Calculated properties

AlRu2Si (P4/mmm, No. 123) was studied in DFT (r2SCAN), where its E_hull equals 0.0 meV/atom, its cohesion energy equals 5.98 eV per atom, its DOS at EF equals 0.41 per eV per atom, its bare linear specific-heat coefficient γb equals 3.84 mJ/(mol K²) and its mass per unit volume equals 8.40 g/cm³.